| crystal | symmetry | theory | result |
|---|---|---|---|
| rhombohedral Sc$_3$Fe$_2$Co$_7$ | R$\bar{3}$m | r²SCAN | Fe local moment 2.81 μB |
| YCu3Ni4O12 | Im-3 | r2SCAN+U | Cu local moment 0.04 μB; Ni local moment 1.14 μB; O local moment -0.07 μB |
| AmB4O8 | C2/c | r²SCAN | Am local moment 4.84 μB |
| double perovskite Cs$_2$LiGdCl$_6$ | - | r2SCAN+rVV10 | Gd local moment 6.94 μB |
| Cs2TaI2Cl4 | I4/mmm | r2SCAN+rVV10 | Ta local moment 0.55 μB |
| triclinic C$_{14}$H$_8$CuN$_6$O$_2$ | P$\bar{1}$ | r2SCAN+rVV10 | Cu local moment 0.55 μB; O local moment 0.04 μB |
| rhombohedral Li$_2$ZnCoF$_6$ | R3 | r2SCAN+U | Co local moment 2.63 μB |
| tetragonal NaPuWO$_4$(SeO$_4$) | I$\bar{4}$ | r²SCAN | Pu local moment 4.45 μB |
| trigonal CsPuSnCl$_6$ | P312 | r2SCAN+U | Pu local moment 4.72 μB |
| rhombohedral Na$_4$CeNp$_3$N$_8$ | R$\bar{3}$m | r²SCAN | Ce local moment 0.06 μB; Np local moment 1.73 μB |
| La2MnGaO6 | P21/c | r2SCAN+U | Mn local moment 3.33 μB |
| orthorhombic EuCuScTe$_3$ | Cmcm | r2SCAN+rVV10 | Eu local moment 6.90 μB |
| orthorhombic CsAuUS$_3$ | Cmcm | r2SCAN+rVV10 | U local moment 1.95 μB |
| Rb2UCl5 | Pnma | r2SCAN+U | U local moment 2.73 μB |
| trigonal AlRuIrO$_6$ | P$\bar{3}$1c | r²SCAN | Ru local moment 1.12 μB; Ir local moment -0.07 μB; O local moment 0.09 μB |
| RhH2F6 | C2/c | r2SCAN+rVV10 | Rh local moment 0.50 μB |
| trigonal KMgCrF$_6$ | P$\bar{3}$1c | r2SCAN+U | Cr local moment 2.42 μB |
| BaAg2PuCl8 | P-1 | r2SCAN+rVV10 | Pu local moment 3.93 μB |
| monoclinic TiV$_2$Se$_6$ | C2/m | r2SCAN+rVV10 | Ti local moment 0.08 μB; V local moment 1.24 μB |
| hexagonal MgNi$_3$Si$_2$ | P6/mmm | r²SCAN | Ni local moment 0.08 μB |
| trigonal CrPaRuO$_6$ | P$\bar{3}$1c | r2SCAN+U | Cr local moment 2.34 μB; Ru local moment -1.08 μB |
| rhombohedral Li$_4$PaNp$_3$Te$_8$ | R$\bar{3}$m | r2SCAN+rVV10 | Pa local moment 1.34 μB; Np local moment 3.88 μB |
| Li2CaNpCl8 | P-1 | r2SCAN+rVV10 | Np local moment 2.85 μB |
| cubic MnCoNiSi | F$\bar{4}$3m | r²SCAN | Mn local moment 3.55 μB; Co local moment 1.54 μB; Ni local moment 0.76 μB |